First-principles data

Task: estimate the r²SCAN shifted to the HSE06 gap result for half-Heusler ScAuSn.
Answer: static refractive index n(0) 4.14, optical dielectric constant 17.1, refractive index at 589 nm 5.66, threshold energy for direct absorption of 1 per micrometer 1.68 eV, calculated absorption threshold measured from the band-gap energy 1.37 eV and threshold energy for direct absorption of 10 per micrometer 1.69 eV

Task: estimate the r²SCAN+rVV10 shifted to the HSE06 gap result for MnZrTe3 (P2_1/m, #11).
Answer: static refractive index n(0) 4.18, optical dielectric constant 17.5, refractive index at 589 nm 4.24, Δn (long-wavelength limit) 0.369, Δn(589 nm) 0.603 and threshold energy for direct absorption of 1 per micrometer 0.54 eV

Task: estimate the r²SCAN+rVV10 shifted to the HSE06 gap result for Na5OI2Br (Immm, #71).
Answer: static refractive index n(0) 1.76, optical dielectric constant 3.08, refractive index at 589 nm 1.80, Δn (long-wavelength limit) 0.014, Δn(589 nm) 0.015 and Abbe's number 25

Q: What does r²SCAN shifted to the HSE06 gap give for scandium niobate (ScNbO4) (I4_1/a, #88)?
A: The static refractive index n(0) is 2.21, the optical dielectric constant is 4.90, the refractive index at 589 nm is 2.27, the Δn (long-wavelength limit) is 0.130, the Δn(589 nm) is 0.142 and the Abbe's number is 32.

Q: What does r²SCAN shifted to the HSE06 gap give for CuGaAlO4 (P4_122, #91)?
A: The static refractive index n(0) is 1.87, the optical dielectric constant is 3.50, the refractive index at 589 nm is 1.90, the Δn (long-wavelength limit) is 0.133, the Δn(589 nm) is 0.156 and the Abbe's number is 33.

Task: estimate the r²SCAN+rVV10 shifted to the HSE06 gap result for Rb3Sr2PaS6 (C2/m, #12).
Answer: static refractive index n(0) 2.04, optical dielectric constant 4.16, refractive index at 589 nm 2.12, Δn (long-wavelength limit) 0.045, Δn(589 nm) 0.056 and Abbe's number 16

Q: What does r²SCAN+rVV10 shifted to the HSE06 gap give for Rb2LiBS3 (C2)?
A: The static refractive index n(0) is 1.88, the optical dielectric constant is 3.54, the refractive index at 589 nm is 1.94, the Δn (long-wavelength limit) is 0.160, the Δn(589 nm) is 0.185 and the Abbe's number is 22.

Task: estimate the r²SCAN+U shifted to the HSE06 gap result for Zn4Mn5Te3O18 (C2/c).
Answer: static refractive index n(0) 1.97, optical dielectric constant 3.86, refractive index at 589 nm 2.04, Δn (long-wavelength limit) 0.031, Δn(589 nm) 0.046 and threshold energy for direct absorption of 1 per micrometer 2.67 eV

Q: What does r²SCAN+rVV10 shifted to the HSE06 gap give for NbICl3 (Immm, #71)?
A: The static refractive index n(0) is 2.32, the optical dielectric constant is 5.38, the refractive index at 589 nm is 2.58, the Δn (long-wavelength limit) is 0.207, the Δn(589 nm) is 0.352 and the threshold energy for direct absorption of 1 per micrometer is 2.35 eV.

Q: What does r²SCAN shifted to the HSE06 gap give for MgInAlO4 (P4122)?
A: The static refractive index n(0) is 1.79, the optical dielectric constant is 3.20, the refractive index at 589 nm is 1.81, the Δn (long-wavelength limit) is 0.000, the Δn(589 nm) is 0.000 and the Abbe's number is 46.

Q: What does r²SCAN shifted to the HSE06 gap give for Sr3GaN3 (R3m, #160)?
A: The static refractive index n(0) is 2.29, the optical dielectric constant is 5.24, the refractive index at 589 nm is 2.51, the Δn (long-wavelength limit) is 0.253, the Δn(589 nm) is 0.411 and the threshold energy for direct absorption of 1 per micrometer is 2.27 eV.

Q: What does r²SCAN+U shifted to the HSE06 gap give for Ba2Nb3WO12 (R-3m, #166)?
A: The static refractive index n(0) is 2.26, the optical dielectric constant is 5.11, the refractive index at 589 nm is 2.39, the Δn (long-wavelength limit) is 0.029, the Δn(589 nm) is 0.077 and the threshold energy for direct absorption of 1 per micrometer is 1.59 eV.